Formula; Space group; Case; Method; Remark; Result
CoAl(110) on TiSi-ended Ti5Si3(0001) (Mn5Si3 structure); -; -; r2SCAN+rVV10; -; "reversible work per unit area to separate the interface into two free surfaces 3.44 J/m²; W_ad (capped at 2γ_metal) 3.44 J/m²; contact angle 73 degrees; separation between the metal and substrate slabs 1.96 angstrom"
trigonal Al3AsBi3Ga; P3m1, no. 156; -; r2SCAN+SOC; -; ΔE_f -0.03 eV atom⁻¹
C4H10ClNO2; P21/c; -; r2SCAN+rVV10; -; "N 2p orbital occupancy per atom 3.8; N 2p-band center vs. VBM (occupied states) -7.07 eV; Cl 3p orbital occupancy per atom 5.7; Cl 3p-band center vs. VBM (occupied states) -0.31 eV"
tetragonal CaF8MnZn2; I-4, no. 82; -; hybrid DFT (HSE06); -; "high-frequency dielectric constant 2.28; refractive index n 1.51; linear birefringence 0.010; sub-bandgap reflectance 0.041; electronic polarizability volume 10.3 Å³ per formula unit"
tetragonal Al2TiZn; P4/mmm, no. 123; -; DFT (r2SCAN); -; "orbital-resolved DOS at E_F for Ti 3d (eV⁻¹ per Ti atom) 0.80; orbital-resolved DOS at E_F for Zn 3d (eV⁻¹ per Zn atom) 0.012; orbital-resolved DOS at E_F for Al 3p (eV⁻¹ per Al atom) 0.12"
tetragonal Cu2GaInTe4; I-4, no. 82; -; DFT (r2SCAN); -; bulk modulus K 52 GPa
rhombohedral Cl6K3Sc; R-3, no. 148; under uniaxial strain of +0.8% in the [0001] direction; DFT-PBEsol; without LO-TO splitting; maximum zone-center phonon frequency (no LO-TO splitting) 285 cm^-1
chalcopyrite silver aluminium sulfide; -; -; DFT (r2SCAN); signs depend on the cell's orientation; "electronic EO coefficient r41^el -0.52 pm/V; electronic EO coefficient r63^el -0.49 pm/V"